Calculated properties

According to r2SCAN, padmaite (BiPdSe) has a relative increase in electrical resistivity with temperature at 300 K of 0.35 % per K, a resistivity ρ at T = 77 K of 9.3 uOhm cm, a lowest 8 nm nanowire resistivity among the three axes at 300 K of 97 uOhm cm, a current-weighted electron mean free path at 300 K of 7.9 nm, a transport relaxation time τtr (Drude model, 300 K) of 12 fs and a Wiedemann–Franz estimate of κe at T = 300 K of 15 W m-1 K-1.
According to r2SCAN, Ni9Al2Sb (space group P4/mmm) has a magnitude of the Sb quadrupole coupling constant of 79.0 MHz and a frequency of the uppermost Sb NQR line of 23.7 MHz.
According to r2SCAN, SrRhPdSn2 (space group P4/nmm) has a zz component of the Sr electric-field-gradient tensor in its principal axis system of 1.11 ×10²¹ V/m², a ηQ(Sr) of 0.00, a magnitude of the Sr quadrupole coupling constant of 8.22 MHz, a frequency of the uppermost Sr NQR line of 1.37 MHz, a zz component of the Rh electric-field-gradient tensor in its principal axis system of -0.39 ×10²¹ V/m² and a ηQ(Rh) of 0.00.
At the HSE06 level, tetragonal As1 Te1 (space group I4/mmm) shows a computed fundamental gap including spin–orbit effects of 0.00 eV.
According to r²SCAN+U+rVV10 shifted to the HSE06 gap, trigonal Cl6 Cs1 Np1 V1 (space group P312) has a photon energy hν at the 1 per micron onset of direct absorption of 4.48 eV, a computed energy difference ΔE (absorption onset minus band gap) of 0.70 eV, a photon energy hν at the 10 per micron onset of direct absorption of 5.07 eV, a direct absorption coefficient at 589 nm of 0.00 per μm and an ideal PCE at 0.5 μm absorber thickness (direct transitions only) of 0.0 %.
According to r²SCAN+rVV10, amorphous 28.2Bi2O3·6.4GeO2·65.4TeO2 (remark: a learned potential made the glass) has a minimum thermal conductivity κ_min at 300 K from the Cahill model of 0.49 W m-1 K-1, a Cahill-Pohl minimum thermal conductivity at high temperature of 0.51 W m-1 K-1, a speed of sound (longitudinal) of 2.84 km s⁻¹ and a shear wave velocity of 1.55 km s⁻¹.
According to r2SCAN, the (111) surface plane of cubic Au5 Ca1 (space group F-43m) (top layer half a layer of Au, then 3 Au) has a workfunction of 4.86 eV.
According to PBEsol+DMFT, cubic Fe1 Ga1 Mn1 Nb1 (space group P-43m) has a largest screened d-shell local moment in the paramagnetic phase of 1.759 μB, a largest instantaneous d-electron local moment of 2.625 μB and a mass enhancement m*/m of 2.609.
According to LDA, cubic Li1 Rh1 Sn1 Ti1 (space group F-43m) (remark: doubtful) has a hole eff. mass (directional harmonic avg.) of 1.087 m_0.
At the HSE06 level, orthorhombic Cs2 Mg1 Te2 (space group Ibam) shows a computed minimum vertical gap between the valence and conduction bands of 3.38 eV.
At the r2SCAN level, monoclinic Ca1 Mg1 N1 (space group C2/m) shows a bulk modulus of 43 GPa.
At the r2SCAN level, the (103) surface plane of tetragonal Ba1 La1 Pd4 Si4 (space group P4/mmm) shows a workfunction of 3.64 eV.
According to r2SCAN, VTi2SiC4 (space group P3m1) (on the lattice of WTi2SiC4) has a minimum optical phonon frequency ω_min at the Γ point (imaginary modes negative) of 90.03 cm-1.
At the r²SCAN with HSE06 band edges level, TiAl2 on CdS(10-10) (remark: this method failed its lab check) shows an n-type Schottky barrier of -0.02 eV and a p-type Schottky barrier of 2.18 eV.
According to r2SCAN, the (010) surface plane of orthorhombic Mo3 Nb1 W4 (space group Pmmm) (top layer W2Mo2, then NbW2Mo) has a workfunction of 4.65 eV.
At the r²SCAN+U level, PbCd2CoF8 (space group P2/m) shows an energy above the hull (EAH) of 53 meV/atom, a density of 6.65 g/cm³ and a formation energy E_f calculated with spin–orbit coupling (SOC) of -2.402 eV atom⁻¹.